## monoclinic Sb₇O₅F₁₁ (C2, monoclinic)
DFT (r2SCAN) results
electron density of states mass: 3.6 m_e
effective density of conduction states at 300 K: 1.7e+20 per cm³
distance to the next conduction band: 0.34 eV
hole mass: 11 m_e
hole density of states mass: 12 m_e
effective density of valence states at 300 K: 1e+21 per cm³

## MgCd2HgS4 (I-42m), +1% biaxial strain in the (001) plane, other dimensions held
mBEEF results
energy relative to the unstrained cell: 1.337 meV/atom
mean in-plane stress, positive in tension: 1.151 GPa

## monoclinic BiCuCl₄ (P2₁/c, monoclinic)
DFT (r2SCAN) results
energy of formation: -0.94 eV per atom

## tetragonal Cs₂TaSeBr₅ (I4mm, tetragonal)
r2SCAN+rVV10 results
hole mass (in the ab plane): 2.5 m_e
hole mass (along c): 0.96 m_e

## trigonal Sc₂H₂BrCl₃ (P3m1, trigonal)
r2SCAN+rVV10 results
field gradient Vzz (Br): 8.13 ×10²¹ V/m²
field gradient's asymmetry (Br): 0.00
quadrupole coupling size (Br): 60.7 MHz
highest NQR line (Br): 30.4 MHz

## monoclinic KSr₂PuO₆ (P2₁/c, monoclinic)
DFT (r2SCAN) results
electron mass (at 14° from a): 20 m_e
electron mass (along b): 47 m_e

## MAX-phase Mo₂GaC(10-12)
DFT (r2SCAN) results
work function: 3.93 eV

## rhombohedral Rb₃(B₁₂H₁₂)Cl (R-3m, rhombohedral), negative charge carriers (e⁻)
r2SCAN+SOC results
highest power factor over relaxation time (with a coefficient of at least 100 microvolt per K, 300 K): 2.8 ×10¹⁰ W/(m K² s)
highest power factor over relaxation time (with a coefficient of at least 100 microvolt per K, 600 K): 7.9 ×10¹⁰ W/(m K² s)
highest power factor over relaxation time (with a coefficient of at least 100 microvolt per K, 900 K): 22 ×10¹⁰ W/(m K² s)

## orthorhombic NbWRuCu₅ (Pmm2, orthorhombic), on the lattice of NbWRuCo5
DFT (LDA) results
density of states within about 0.2 eV of the Fermi level: 0.889 states/eV per atom

## Al (Fm-3m), Mo migration by the vacancy mechanism, fcc, on Al's site, paired with a vacancy of Al
DFT (r2SCAN) results
migration barrier (in all three dimensions): 2.50 eV
top of the highest hop in which the guest moves: 2.50 eV
activation energy of diffusion: 3.19 eV
vacancy formation energy: 0.79 eV
solute-vacancy binding energy (positive if they attract): 0.10 eV
measured: Al (phase not stated): activation energy of diffusion = 250 kJ/mol (for Mo, 898 to 928 K, radiotracer)

## triclinic C₁₀H₁₅CaNO₉P₂ (P-1, triclinic)
r2SCAN+rVV10 results
exfoliation energy without relaxing the layer: 48.4 meV/Å²
layer spacing in the crystal: 7.62 Å
shortest contact between layers: 1.51 Å

## marcasite-type CuSe₂(010)/hexagonal CdSe(10-10) stack
r2SCAN+rVV10 results
remark: this method failed a lab check: work of separation
work of separation: 0.32 J/m²

## tetragonal K₂HgO₂(101) (I4/mmm, tetragonal), K-terminated, with O beneath
DFT (r2SCAN) results
surface energy: 0.40 J/m²

## tetragonal Y₂PdN₂ (I4/mmm, tetragonal)
DFT (r2SCAN) results
permittivity at 633 nm (ε1): -0.74
permittivity at 633 nm (ε2): 9.4

## Ba2Pt (P-3m1)
r2SCAN+rVV10 results
barrier to sliding: 0.76 meV/Å²
barrier to sliding, at the harder gap if there are two: 0.76 meV/Å²

## monoclinic CsRbO₂Cl (Cm, monoclinic)
SevenNet-0 (machine-learned potential) results
lowest optical phonon at the zone centre (negative if imaginary): 49.00 cm⁻¹